According to HSE06, K2LaAgI6 (P-3m1) has a calculated minimum direct band gap of 3.623 eV.
At the LDA level, Cd5HgS4Te2 (P3m1) (remark: doubtful: it includes the strain energy of another functional's geometry) shows a formation energy from the elements of -0.45 eV/atom.
According to r2SCAN and r2SCAN+rVV10, CuZn2AlTe4 (I-42m) (remark: signs depend on the cell's orientation) has an electro-optical coefficient r41 of -3.04 pm/V and an electro-optical coefficient r63 of -2.85 pm/V.
At the r2SCAN with HSE06 band edges level, Se vacancy in Mg2GeSe4 (Pnma) (site 8d at 0.17 0.52 0.25) (remark: further charges may be stable) shows an unpaired electron number in the q = +2 state of 0.00, an unpaired electron number in the q = +1 state of 1 and an unpaired electron number in the q = 0 state of 0.00.
When MgTi2O5 (karrooite, pseudobrookite type, Cmcm) is measured, the bulk modulus is 158 GPa (disordered cations, isothermal, K' fixed at 4, high-pressure X-ray diffraction). At the r2SCAN level, MgTi2O5 (C2/c) shows a linear pressure coefficient of Eg of 11.6 meV/GPa, a calculated change in band gap per unit volumetric strain of -2.05 eV, a calculated direct band gap deformation potential ∂Eg,dir/∂ln V of -2.26 eV and a bulk modulus B of 176 GPa.
At the optB88-vdW level, PdCuGa2 (P4/mmm) (on the lattice of PdCuAl2) shows a mean density of states in a window of roughly ±0.2 eV centred on EF of 0.238 states/eV per atom.
According to r2SCAN+rVV10, C3H10HgI3N (P2_1/c) has a distance to the convex hull of 64 meV per atom, a cohesive energy of the solid of 3.40 eV/atom, a calculated density of 3.63 g/cm^3 and a heat of formation with spin-orbit effects included of -0.263 eV/atom.
According to Boltzmann equation in PET-MAD, on a structure that the potential relaxed and DFT didn't, Cs2HgGe4Te8 (I-42m) (temperature: 300) has a mean relative phonon linewidth at room temperature (BTE, machine-learning potential) of 24.88 %.